We ran r²SCAN on SrIr2Ga5 [Immm] and found that its elastic constant (C11) is 92.7 GPa, its elastic constant (C12) is 59.7 GPa, its elastic constant (C13) is 40.9 GPa, its elastic constant (C22) is 122 GPa, its elastic constant (C23) is 58.3 GPa and its elastic constant (C33) is 132 GPa.
When the Ag(111)/Zr-terminated SrZrO3(010) interface is calculated with r²SCAN+rVV10 with HSE06 band edges, the electron barrier is 2.03 eV.
When CoRh6Pt [P4/mmm] is calculated with r²SCAN, the states at the Fermi level is 1.06 per eV per atom.
We ran r²SCAN on Mg9InSn2 [P4/mmm] (remark: metallic, and in good metals electrons carry most of the heat) and found that its bulk over shear modulus is 1.78, its longitudinal sound speed is 4.81 km/s, its transverse sound speed is 2.72 km/s, its mean sound speed is 3.03 km/s, its Debye temperature is 321 K and its minimum lattice thermal conductivity is 0.72 W/(m K).
We ran r²SCAN+rVV10 on PbPaUS6 [P-31c] and found that its largest spin moment within a sphere is 1.18 μB.
We ran r²SCAN+SOC on p-type conduction in SrPd3O4 [Pm-3n] (remark: The undoped crystal's own electrons and holes change the coefficient by 10 μV/K or more up to 10²⁰ per cm³ at 300 K, up to 10²¹ at 600 K and up to 10²¹ at 900 K, and the second set's often at heavier doping and lower temperature too. Those values, of which some even have their sign reversed, hang on the overlap, and on giving electrons and holes the same relaxation time. r2SCAN can close a real gap) and found that its Seebeck coefficient at 600 K (doping 1e+18 per cm³) is 17 μV/K, its Seebeck coefficient at 600 K (doping 1e+19 per cm³) is 18 μV/K, its Seebeck coefficient at 600 K (doping 1e+20 per cm³) is 30 μV/K and its Seebeck coefficient at 600 K (doping 1e+21 per cm³) is 92 μV/K.
We ran r²SCAN on a (201)-oriented melilite-type Y2Be2GeO7 surface (outermost layer half a plane of O, subsurface half a plane of O and O) and found that its outer atoms move out from slab middle (O) is -0.29 Å.
When RbPbPaO5 [C2/c] is calculated with HSE, the calculated band gap is 2.93 eV.
When a random solid solution of CuInxSc1−xO2 (x = 0.5) [R-3m] is calculated with HSE, the calculated band gap is 2.65 eV.
When YUS4 [C2/m] is calculated with r²SCAN+rVV10, the net moment is 0.00 μB/atom.
When La4Ga2O [I4/mmm] is calculated with r²SCAN, the quadrupole coupling size (O) is 3.18 MHz and the highest NQR line (O) is 0.953 MHz.
We ran r²SCAN with HSE06 band edges on a N substitutional on O (NO) in wolframite InTaO4 [P2/c] (4g site at (0.29, 0.4, 0.06), under growth conditions most favorable to the defect) and found that its formation energy with Fermi level at valence band top (charge +2) is -0.63 eV, its formation energy with Fermi level at valence band top (charge 0) is 2.62 eV and its formation energy with Fermi level at valence band top (charge -1) is 4.87 eV.